Computed values

Calculations on trigonal WMoCr in P3m1, trigonal with r2SCAN yield a C11 of 434 GPa, a C12 of 174 GPa, a C13 of 191 GPa, a C33 of 424 GPa, a C44 of 151 GPa and a C14 of -26.9 GPa.
With r2SCAN, we obtain for Hf6FeTe2 in P-62m (remark: metallic, and in good metals electrons carry most of the heat) a Pugh's ductility index (B/G) of 1.84, a longitudinal sound velocity of 4.20 km s⁻¹, a sound velocity vT (shear mode) of 2.35 km s⁻¹, a vm of 2.62 km s⁻¹, a Debye temperature (ΘD) of 286 K and a κ_min of 0.66 W m-1 K-1.
Calculations on tetragonal BaCu₈As₄ in I4/m, tetragonal with r2SCAN yield a principal EFG component Vzz at the Ba site of 4.82 ×10²¹ V/m², an EFG asymmetry (Ba) of 0.00, a Ba quadrupolar coupling magnitude of 27.5 MHz, a highest zero-field quadrupole resonance frequency of the Ba nuclei of 13.8 MHz, a principal EFG component Vzz at the As site of -3.88 ×10²¹ V/m² and an EFG asymmetry (As) of 0.37.
With HSE06, we obtain for monoclinic Ba₂SiTe₄ in P2₁/m, monoclinic a calculated lowest direct bandgap of 1.83 eV, a calculated energy gap including spin-orbit interaction of 1.60 eV and a calculated direct band gap with SOC of 1.65 eV.
Calculations on Y2Pt3GaSn4 in P-4m2 with r2SCAN yield a mean Y Bader volume of 17.2 Å^3, a mean Pt Bader volume of 26.8 Å^3, a mean Ga Bader volume of 17.6 Å^3 and a mean Sn Bader volume of 21.1 Å^3.
Calculations on amorphous Ga–Te (19 at.% Ga and 81 at.% Te) with r2SCAN (remark: a learned potential made the glass) yield a static relative permittivity εr of 28.718.
With r2SCAN shifted to the HSE06 gap, we obtain for orthorhombic ordered Na₀.₅Li₀.₅LuF₄ in Cmcm, orthorhombic a photon energy at which the direct absorption coefficient reaches 1 μm⁻¹ of 9.82 eV, a calculated absorption onset relative to the band gap of 0.28 eV, a photon energy at which the direct absorption coefficient reaches 10 μm⁻¹ of 10.80 eV, an α_dir(589 nm) of 0.00 per μm and a photovoltaic efficiency limit of a 0.5 μm film from direct optical transitions of 0.0 %.
With r2SCAN, we obtain for monoclinic CaRuO₄F in C2/m, monoclinic a mh at 10° to [100] of 37 m_0 and a hole effective mass along [010] of 38 m_0.
With r2SCAN shifted to the HSE06 gap+SOC, we obtain for tetragonal FrLiMgPo₂ in I4̄m2, tetragonal a refractive index in the long-wavelength limit of 2.47, an electronic contribution to the dielectric constant of 6.09, a n at 589 nm of 2.71, an optical anisotropy Δn in the long-wavelength limit of 0.021, a 589 nm birefringence of 0.058 and a photon energy at which the direct absorption coefficient reaches 1 μm⁻¹ of 1.46 eV.
Calculations on BaInGeF in P4/nmm with r2SCAN+rVV10 yield an enthalpy of formation of -1.87 eV per atom.
With r2SCAN+rVV10, we obtain for a monoclinic Ba₃As₁₄(001)/orthorhombic LiC(011) junction an interfacial work of separation of 0.15 J/m2, a minimum atom–atom distance between film and substrate of 2.77 Å and a potential step due to the interface dipole of -0.02 eV.
Calculations on orthorhombic Hf₇As₂P₂ in Imm2, orthorhombic with r2SCAN yield a Re εr at 633 nm wavelength of 3.1 and an imaginary dielectric function ε2(633 nm) of 19.